PbCsI2Br (Pnma) was studied in DFT (LDA), where its cell volume V (20 atoms) equals 828.2 Å³.
Within DFT-r2SCAN, LiGdMgN2 (P2/m) is found to have a cell volume V of 124.4 Å³ and a number of formula units Z of 2.
Within DFT-r2SCAN, V4SrS7 (P21/c) is found to have a cell volume V of 910.6 Å³ and a number of atoms in the cell of 48.
NbGe2 (I4/mmm) was studied in DFT-HSE06, where its cell volume V (6 atoms) equals 96.47 Å³.
NiCuCa2Ge2 (P-4m2) was studied in DFT-HSE06, where its cell volume V (6 atoms) equals 118.7 Å³ and its volume per atom equals 19.78 Å³.
Within DFT-PBEsol, CuLuSi (P63mc) is found to have a cell volume V (6 atoms) of 99.78 Å³.
Within PBE+D3, L12 Pt3Sc (Pm-3m) is found to have a cell volume V (Z = 1) of 62.00 Å³.
Al2AsSb (P3m1) was studied in DFT-PBEsol, where its cell volume V equals 104.1 Å³ and its number of atoms in the cell equals 4.
Within PET-OMat-S (machine-learned potential), IrCo (P63/mmc) (remark: not the ground state) is found to have a cell volume V of 51.74 Å³ and a number of atoms in the cell of 4.
Within DFT-r2SCAN, CoWVTi (Imm2) is found to have a cell volume V (8 atoms) of 109.0 Å³.
AlZn3PS3 (R3m) was studied in DFT-r2SCAN, where its cell volume V (hexagonal axes) equals 475.0 Å³ and its number of formula units Z equals 3.
Within DFT-PBEsol, InKRb2Br4 (P2/m) is found to have a cell volume V of 299.0 Å³ and a number of atoms in the cell of 8.
W5Ti2 (C2/m) was studied in DFT-r2SCAN, where its cell volume V (14 atoms) equals 222.3 Å³.
Fe4Pd3H3 (R3) was studied in DFT-r2SCAN, where its cell volume V (hexagonal axes, 30 atoms) equals 307.2 Å³.
ThCs2Br2I4 (C2/m) was studied in PET-MAD-S 1.6 (machine-learned potential), where its cell volume V equals 826.5 Å³ and its number of atoms in the cell equals 18.
Cu2SrBaO4 (Amm2) was studied in r2SCAN+U, where its cell volume V equals 247.2 Å³ and its number of formula units Z equals 2.
gadolinium hexaboride (Pm-3m) was studied in r2SCAN+D4, where its cell volume V (7 atoms) equals 68.32 Å³ and its volume per atom equals 9.760 Å³.
Within DFT-HSE06, Mg2Rb2H4ClF (I4/mmm) is found to have a cell volume V of 323.1 Å³, a number of atoms in the cell of 20 and a volume per atom of 16.16 Å³.
Within DFT-r2SCAN, Pt4Pd5Co2 (P2/m) is found to have a cell volume V of 161.8 Å³, a number of formula units Z of 1 and a volume per atom of 14.71 Å³.
Within DFT-r2SCAN, strontium monoxide (P63/mmc) is found to have a cell volume V (4 atoms) of 81.24 Å³.
PbBa2TeO6 (C2/m) was studied in DFT-PBEsol, where its cell volume V (Z = 2) equals 322.7 Å³.
Within DFT-PBEsol, Ni8GaGe2 (Immm) is found to have a cell volume V (Z = 2) of 252.4 Å³.
boron antimonide (F-43m) was studied in B3LYP, where its cell volume V equals 148.1 Å³ and its number of formula units Z equals 4.
Within r2SCAN+rVV10, TaZn2N3 (Cmc21) is found to have a cell volume V (24 atoms) of 300.2 Å³ and a volume per atom of 12.51 Å³.